Calculated properties

According to DFT (r2SCAN), ZnGa in Cmcm has a Zn 3d PDOS at EF (states/eV/Zn atom) of 0.009, a Ga 4s PDOS at EF (states/eV/Ga atom) of 0.093 and a Ga 4p PDOS at EF (states/eV/Ga atom) of 0.25.
At the r²SCAN with HSE06's shift level, a-GaGeTe (atomic ratio Ga:Ge:Te = 7:13:80) (remark: a learned potential made the glass) shows a refractive index n at λ = 1550 nm of 4.370.
At the DFT (r2SCAN) level, the (110) surface of CdAg2GeS4 in Pmn2_1, #31 (Cd-terminated, with S beneath, from the bulk band edges) shows an E_vac − E_VBM of 5.6 eV.
According to r²SCAN+rVV10, Pm-3m SrMnO3(100) on I4mm BaSrTi2O6(110) [perovskite (100)] has a work of separation W_sep of 3.08 J/m^2, a shortest interatomic distance across the interface of 1.88 angstrom and an interface dipole of 3.68 eV.
According to r²SCAN+U, ZnNiP2O7 in P-1 has a TN of 4.3 K, a T_ord (mean field) of 9.2 K, a Curie–Weiss θ of -9.2 K, an energy width of the spin-wave spectrum of 2.4 meV, a spin-wave velocity vsw (maximum) of 1.5 km s⁻¹ and a slowest spin-wave velocity vsw of 0.39 km s⁻¹.
At the a learned potential (on structures that it relaxed and DFT didn't) level, C54-TiSi2 (ion: Si, by: vacancy, directions: 1) shows a diffusion barrier of silicon vacancies along the easiest route, computed with a machine-learning force field (MLFF) of 0.37 eV.
According to DFT (r2SCAN), Sc3RuAg2 in P4/mmm has a closest Sc–Ru contact distance of 2.77 angstrom and a closest Sc–Ag contact distance of 2.95 angstrom.
According to r²SCAN+rVV10, Cs6H5Br in C2/m, #12 has a Vzz(Br) of -0.33 ×10²¹ V/m², a ηQ(Br) of 0.75, a modulus of the bromine nuclear quadrupole coupling e²Qq/h of 2.49 MHz and a highest pure quadrupole resonance frequency of bromine of 1.36 MHz.